Calculations on Pd25Cu6TlS14 (Cm) with DFT-r2SCAN yield a conventional cell volume of 1437 Å³ and a number of atoms in the cell of 92.

Calculations on BaAlBr6 (Fm-3m) with DFT-r2SCAN yield a conventional cell volume (32 atoms) of 1449 Å³ and a volume per atom of 45.28 Å³.

With DFT-HSE06, we obtain for PbTl2MoWO8 (R3m) a conventional cell volume (hexagonal axes, Z = 3) of 715.0 Å³ and a volume per atom of 18.33 Å³.

With DFT-PBEsol, we obtain for Cs2TeO3 (P321) a conventional cell volume of 311.1 Å³ and a number of atoms in the cell of 12.

With DFT-PBE, we obtain for SnGe3O8 (Pmmm) a conventional cell volume of 125.9 Å³ and a number of atoms in the cell of 12.

Calculations on TcVLaSrO6 (Pc) with DFT-r2SCAN yield a conventional cell volume of 243.2 Å³, a number of atoms in the cell of 20 and a volume per atom of 12.16 Å³.

Calculations on AuSbF6 (R-3) with DFT-r2SCAN yield a conventional cell volume (hexagonal axes, 24 atoms) of 386.2 Å³.

With DFT-PBEsol, we obtain for InCoCa (Pnma) a conventional cell volume (12 atoms) of 240.8 Å³.

Calculations on Nb3HfO8 (R-3m) with DFT-PBEsol yield a conventional cell volume (hexagonal axes) of 367.1 Å³, a number of atoms in the cell of 36 and a volume per atom of 10.20 Å³.

With DFT-r2SCAN, we obtain for AlZn2Ta (P4/mmm) a conventional cell volume of 59.60 Å³ and a number of formula units Z of 1.

Calculations on antiperovskite Lu3InN (Pm-3m) with CHGNet 0.3.0 (machine-learned potential) yield a conventional cell volume of 103.0 Å³, a number of atoms in the cell of 5 and a volume per atom of 20.60 Å³.

With PET-OMat-S (machine-learned potential), we obtain for VCrBa2S6 (P-3m1) a conventional cell volume of 223.8 Å³ and a number of formula units Z of 1.